Computed values

CsFeOsO6 (P312, No. 149) by r²SCAN+U => ΔH_f -1.4 eV per atom
beta-K3AlF6 (I4/m) by PET-MAD (a learned potential that was trained on r²SCAN), at its own relaxed structure and not DFT's => ΔH_f -3.5 eV per atom; vs experiment: K3AlF6 (tetragonal, I41/a): formation enthalpy = -3326.3 kJ/mol (298 K)